First-principles data

At the HSE06 level, CsSiH5 (Imma) shows a theoretical least direct gap of 3.35 eV and a theoretical band gap with spin-orbit coupling of 3.12 eV. According to HSE06, CdGaON (Pca2_1) has a theoretical least direct gap of 1.68 eV. According to HSE06, defect chalcopyrite ZnGa2Te4 (I-4) has a theoretical least direct gap of 1.99 eV, a theoretical band gap with spin-orbit coupling of 1.49 eV and a theoretical least direct gap with spin-orbit coupling of 1.68 eV. When it is measured, the band gap is 1.35 eV (defect chalcopyrite, 298 K, structure uncertain). At the r2SCAN level, LiPaNSe (R-3m) shows a theoretical least direct gap of 0.65 eV and a theoretical band gap with spin-orbit coupling of 0.46 eV. According to HSE06, c-trizirconium tetranitride (I-43d) has a theoretical least direct gap of 1.56 eV and a theoretical band gap with spin-orbit coupling of 1.53 eV. Measurements on it find a band gap of 1.6 eV (cubic (c-Zr3N4)). According to HSE06, SrAl2SiO6 (C2/c) has a theoretical least direct gap of 5.81 eV and a theoretical band gap with spin-orbit coupling of 5.67 eV. At the r2SCAN+rVV10 level, C18H18N2O2 (P-1) shows a theoretical least direct gap of 3.17 eV. At the HSE06 level, LaAsP4 (P2_1/m) shows a theoretical least direct gap of 1.45 eV. According to HSE06, Ba5Sb4 (Cmce) has a theoretical least direct gap of 1.12 eV, a theoretical band gap with spin-orbit coupling of 0.70 eV and a theoretical least direct gap with spin-orbit coupling of 1.04 eV. According to HSE06, ordered AlSb0.5As0.5 (I-42d) has a theoretical least direct gap of 1.84 eV, a density of 4.01 g/cm³ and an energy above competing phases of 19 meV/atom. At the r2SCAN+U level, Ba2CaCuMo2F14 (C2/c) shows a theoretical least direct gap of 1.34 eV. According to HSE06, SrFeSn(PO4)3 (R-3) has a theoretical least direct gap of 4.32 eV and a theoretical band gap with spin-orbit coupling of 4.28 eV.